GFN1-xTB (tight binding) predicts that orthorhombic ordered BeTe0.75Se0.25 (Amm2) has a unit cell volume of 343.8 Å³ and a number of atoms in the cell of 16.

r2SCAN predicts that orthorhombic Ga3V3Ti2ScC3 (Cmc2_1) has a unit cell volume of 625.9 Å³ and a number of atoms in the cell of 48.

r2SCAN predicts that rhombohedral BaLi4P2 (R-3m) has a unit cell volume (hexagonal axes) of 403.6 Å³ and a number of atoms in the cell of 21.

PET-OMat-S (machine-learned potential) predicts that rhombohedral CoRh (R-3m) has a unit cell volume (hexagonal axes, Z = 6) of 152.6 Å³.

r2SCAN gives A15 V3Sn (Pm-3n) a unit cell volume (Z = 2) of 120.1 Å³ and a volume per atom of 15.02 Å³.

LDA predicts that orthorhombic CuAlTe2 (copper aluminum ditelluride) (Amm2) has a unit cell volume (8 atoms) of 189.7 Å³.

LDA predicts that monoclinic ordered Hf0.25Zr0.25Ti0.5Si (Pm) has a unit cell volume of 123.3 Å³, a number of atoms in the cell of 8 and a volume per atom of 15.41 Å³.

PBEsol gives tetragonal Li3TlH8N4 (I-4) a unit cell volume of 329.6 Å³ and a number of atoms in the cell of 32.

r2SCAN+rVV10 predicts that hexagonal AlZn15 (P-6m2) has a unit cell volume of 229.8 Å³, a number of atoms in the cell of 16 and a volume per atom of 14.36 Å³.

PBE gives orthorhombic AlScYN3 (Imm2) a unit cell volume of 140.9 Å³ and a number of formula units Z of 2.

HSE06 gives tetragonal ZnAgCa2 (P4/mmm) a unit cell volume of 103.8 Å³ and a number of atoms in the cell of 4.

PBEsol gives TaVC (P3m1) a unit cell volume of 36.47 Å³ and a number of atoms in the cell of 3.

r2SCAN predicts that trigonal Ag2LaLiP2 (P-3m1) has a unit cell volume of 113.3 Å³ and a number of formula units Z of 1.

r2SCAN+rVV10 gives trigonal AlSi6C6NH (P-3m1) a unit cell volume of 308.4 Å³, a number of formula units Z of 2 and a volume per atom of 10.28 Å³.

LDA gives TaRh3 (R-3m) a unit cell volume (hexagonal axes, Z = 3) of 167.2 Å³ and a volume per atom of 13.93 Å³.

r2SCAN predicts that rhombohedral NbCuS3 (R-3) has a unit cell volume (hexagonal axes, 30 atoms) of 541.9 Å³ and a volume per atom of 18.06 Å³.

r2SCAN+rVV10 predicts that monoclinic Co3TlS5 (C2/m) has a unit cell volume of 592.9 Å³, a number of atoms in the cell of 36 and a volume per atom of 16.47 Å³.

PET-OMAD-S (machine-learned potential) gives anatase-type ZrO2 (I41/amd) a unit cell volume (Z = 4) of 169.9 Å³.

r2SCAN gives monoclinic Gd2Si4CN6 (P2_1/c) a unit cell volume (Z = 4) of 616.2 Å³ and a volume per atom of 11.85 Å³.

r2SCAN+U gives trigonal ScMnLiCl6 (P-31c) a unit cell volume of 391.9 Å³ and a number of atoms in the cell of 18.

PBE gives SmLuO3 (Pnma) a unit cell volume (20 atoms) of 264.2 Å³.

r2SCAN predicts that rhombohedral Al2BeC2 (R3m) has a unit cell volume (hexagonal axes) of 151.2 Å³ and a number of atoms in the cell of 15.

r2SCAN predicts that hexagonal PtGdP (P-6m2) has a unit cell volume (3 atoms) of 58.29 Å³.

r2SCAN+U+rVV10 gives rhombohedral In5MnBr8 (R3m) a unit cell volume (hexagonal axes) of 1465 Å³ and a number of atoms in the cell of 42.

PBEsol gives HfZnIn2 (C2/m) a unit cell volume (Z = 2) of 154.3 Å³ and a volume per atom of 19.29 Å³.

r2SCAN predicts that hexagonal Sr7H12Br2 (P-6) has a unit cell volume of 350.1 Å³ and a number of formula units Z of 1.

r2SCAN gives tetragonal Al3Cu (P4/nmm) a unit cell volume of 116.7 Å³ and a number of formula units Z of 2.

PET-OMAD-S (machine-learned potential) predicts that monoclinic Al5Tl2 (C2/m) has a unit cell volume (14 atoms) of 289.6 Å³ and a volume per atom of 20.68 Å³.

GFN1-xTB (tight binding) gives trigonal ordered W0.5Mo0.5Se0.5S1.5 (P3m1) a unit cell volume of 106.4 Å³ and a number of atoms in the cell of 6.

r2SCAN+rVV10 gives tetragonal ordered Zn0.5Cd0.5Ge0.5Si0.5As2 (I-4) a unit cell volume of 368.5 Å³, a number of atoms in the cell of 16 and a volume per atom of 23.03 Å³.

PBEsol gives trigonal AlGa2PAs2 (P3m1) a unit cell volume (Z = 1) of 131.2 Å³.

optB88-vdW predicts that fcc iridium has a unit cell volume of 58.10 Å³ and a number of atoms in the cell of 4.